Calculated properties

MoTa2V3C3 (molybdenum tantalum vanadium carbide) (P3m1)
functional: HSE
cell volume V: 107.2 Å³
number of atoms in the cell: 9

intermetallic EuCuGa3 (I4mm)
functional: PET-OMat-S (machine-learned potential)
remark: not the ground state
unit-cell volume: 193.4 Å³
number of formula units Z: 2
volume per atom: 19.34 Å³

gallium(III) phosphide (GaP)
functional: GGA-PBEsol
volume of the unit cell (Z = 4): 160.6 Å³

Zr2Nb2Pt (I4/mmm)
functional: r²SCAN
cell volume (10 atoms): 190.2 Å³

MgAl2ZrO6 (P-3m1)
functional: r²SCAN
volume of the unit cell: 105.5 Å³
number of atoms in the cell: 10

γ-H4NBr (P4/nmm)
functional: PET-MAD-S 1.6+D3(BJ) (machine-learned potential)
unit-cell volume: 131.3 Å³
number of atoms in the cell: 12
volume per atom: 10.94 Å³

Ca2BiSbO6 (R-3)
functional: r²SCAN
unit cell volume (hexagonal axes, Z = 3): 422.4 Å³

SbBSeS3 (P21/c)
functional: r2SCAN+rVV10
conventional cell volume: 571.9 Å³
number of atoms in the cell: 24